First-principles data

NiZrGe [Pnma, #62] | r2SCAN meta-GGA | ρ 7.93 g/cc | E_hull (compound itself excluded from the hull) 33 meV per atom | cohesive energy per atom 5.56 eV atom⁻¹ | DOS at EF 0.17 per eV per atom
Sn2Au7Rb4 [R-3m, #166] | r2SCAN meta-GGA | ρ 8.22 g/cc | E_hull (compound itself excluded from the hull) -24 meV per atom | cohesive energy per atom 2.96 eV atom⁻¹ | DOS at EF 0.25 per eV per atom
CdBiO2F [P21/m] | HSE06+D3 | ρ 7.496 g/cc | average nearest-neighbour interatomic distance 2.126 Å | lattice constant a 5.339 Å | cell parameter along the b axis 4.099 Å | unit-cell parameter c 7.553 Å | angle β between the conventional lattice vectors a and c 93.52 °
amorphous Al76Zr24 oxynitride with 40% N | r²SCAN+rVV10 (remark: a learned potential made the glass) | mass density 3.85 g/cc
Sc2SnN [P-3m1] | r2SCAN meta-GGA | ρ 5.40 g/cc | E_hull (compound itself excluded from the hull) 138 meV per atom | cohesive energy per atom 5.31 eV atom⁻¹ | DOS at EF 0.33 per eV per atom
Co3B4 [P-4m2, #115] | r2SCAN meta-GGA | ρ 6.89 g/cc | cohesive energy per atom 5.68 eV atom⁻¹ | DOS at EF 0.44 per eV per atom
Sr4Fe3WO12 [P4/mmm] | r²SCAN+U | ρ 6.13 g/cc
Fe5Ga3Ge2 [Cmcm] | r2SCAN meta-GGA | ρ 7.64 g/cc | E_hull (compound itself excluded from the hull) 45 meV per atom | cohesive energy per atom 4.01 eV atom⁻¹ | DOS at EF 0.36 per eV per atom
Tc6Cu4Sr7O21 [P-1, #2] | r²SCAN+U | ρ 6.16 g/cc | E_hull (compound itself excluded from the hull) 34 meV per atom
GaScTe2Se [C2/m, #12] | r²SCAN+rVV10 | ρ 5.17 g/cc | E_hull (compound itself excluded from the hull) 45 meV per atom | cohesive energy per atom 4.04 eV atom⁻¹
sodium silicide [C2/c, #15] | r2SCAN meta-GGA | ρ 1.81 g/cc | E_hull (compound itself excluded from the hull) -63 meV per atom | cohesive energy per atom 2.95 eV atom⁻¹
MoPt3P5 [P3m1] | r²SCAN+rVV10 | ρ 9.26 g/cc | E_hull (compound itself excluded from the hull) 346 meV per atom | cohesive energy per atom 5.07 eV atom⁻¹ | DOS at EF 0.30 per eV per atom
SnTi3N2 [P6_3/mmc, #194] | DFT (PBEsol) | ρ 6.50 g/cc | E_hull (compound itself excluded from the hull) 23 meV per atom | DOS at EF 0.62 per eV per atom
InTaF3 [P-1] | r2SCAN meta-GGA | ρ 6.01 g/cc | E_hull (compound itself excluded from the hull) 66 meV per atom | cohesive energy per atom 5.04 eV atom⁻¹ | DOS at EF 0.15 per eV per atom
RuMn8Mo3 [P3m1, #156] | r2SCAN meta-GGA | ρ 8.68 g/cc
NiB8 [P-1, #2] | r2SCAN meta-GGA | ρ 3.58 g/cc | E_hull (compound itself excluded from the hull) 70 meV per atom | cohesive energy per atom 6.00 eV atom⁻¹ | DOS at EF 0.11 per eV per atom
Al12RaO19 [P6_3mc, #186] | r2SCAN meta-GGA | ρ 4.68 g/cc | E_hull (compound itself excluded from the hull) 28 meV per atom | cohesive energy per atom 6.36 eV atom⁻¹
HfSnPt2S8 [C2/m] | r²SCAN+rVV10 | ρ 6.254 g/cc | average nearest-neighbour interatomic distance 2.467 Å | lattice constant a 23.19 Å | cell parameter along the b axis 3.587 Å | unit-cell parameter c 6.237 Å | angle β between the conventional lattice vectors a and c 105.0 °
non-crystalline Si18.1Sr15Al6.3O60.6 | r²SCAN+rVV10 (remark: a learned potential made the glass) | mass density 3.377 g/cc | modulus of elasticity 66.171 GPa | mean coordination of the cations 5.170 | mean nearest-neighbour bond distance 2.156 Å | ΔEf -3.200 eV atom⁻¹
non-crystalline antimony-tellurium-selenium (30 at.% Sb, 24 at.% Te and 46 at.% Se) | r²SCAN+rVV10 (remark: a learned potential made the glass) | mass density 5.36 g/cc
W7Ti [P4/mmm, #123] | r2SCAN meta-GGA | ρ 17.50 g/cc | E_hull (compound itself excluded from the hull) 0 meV per atom | cohesive energy per atom 7.62 eV atom⁻¹ | DOS at EF 0.35 per eV per atom
Y5C3P [Cmcm, #63] | r2SCAN meta-GGA | ρ 4.89 g/cc | E_hull (compound itself excluded from the hull) 12 meV per atom | cohesive energy per atom 5.95 eV atom⁻¹ | DOS at EF 0.23 per eV per atom
Ni10Li3CsTe2O18 [C2/m, #12] | r²SCAN+U | ρ 5.39 g/cc | E_hull (compound itself excluded from the hull) 41 meV per atom
Mg2NiSn [P63/mmc] | r2SCAN meta-GGA | ρ 5.17 g/cc | E_hull (compound itself excluded from the hull) 31 meV per atom | cohesive energy per atom 3.05 eV atom⁻¹ | DOS at EF 0.28 per eV per atom
RbPO3 [Pnma] | r2SCAN meta-GGA | ρ 3.09 g/cc
IrCo8 [I4/mmm, #139] | r2SCAN meta-GGA | ρ 10.77 g/cc | cohesive energy per atom 4.98 eV atom⁻¹ | DOS at EF 0.71 per eV per atom
VRhS3 [R3c, #161] | r²SCAN+rVV10 | ρ 4.98 g/cc | E_hull (compound itself excluded from the hull) 54 meV per atom | cohesive energy per atom 4.89 eV atom⁻¹ | DOS at EF 0.09 per eV per atom
Co5FeTa2B2 [P4/mbm, #127] | r2SCAN meta-GGA | ρ 11.21 g/cc | E_hull (compound itself excluded from the hull) 50 meV per atom | cohesive energy per atom 6.02 eV atom⁻¹ | DOS at EF 0.43 per eV per atom
Y2IrO5 [P-4m2] | r2SCAN meta-GGA | ρ 7.24 g/cc | E_hull (compound itself excluded from the hull) 89 meV per atom | cohesive energy per atom 6.40 eV atom⁻¹ | DOS at EF 0.18 per eV per atom
Ti2HfN [C2/m, #12] | r2SCAN meta-GGA | ρ 7.93 g/cc | E_hull (compound itself excluded from the hull) 80 meV per atom | cohesive energy per atom 6.17 eV atom⁻¹ | DOS at EF 0.53 per eV per atom
K2Nb3F9 [C2/m] | r2SCAN meta-GGA | ρ 3.87 g/cc | E_hull (compound itself excluded from the hull) -8 meV per atom | cohesive energy per atom 5.09 eV atom⁻¹
BaTlF5 [Pnma, #62] | r²SCAN+rVV10 | ρ 7.13 g/cc | cohesive energy per atom 4.31 eV atom⁻¹